Sc6Si2Te3Se in C2/m | r2SCAN | bare intraband plasma frequency ħω_p: 3.22 eV | minimum unscreened plasma energy over polarizations: 2.48 eV | lowest plasmon frequency: 16.66 eV | solar absorptance of an opaque sample: 59 % | T_vis of a 10 nm film: 40 % | spectral width of the hyperbolic regime: 0.06 eV
CGaSc2Ti in P4/mmm | r2SCAN | bare intraband plasma frequency ħω_p: 2.94 eV | minimum unscreened plasma energy over polarizations: 2.81 eV | lowest plasmon frequency: 0.64 eV | onset of interband transitions: 0.69 eV | width of the transparent window on the high-energy side of the plasmon: 0.05 eV | solar absorptance of an opaque sample: 52 %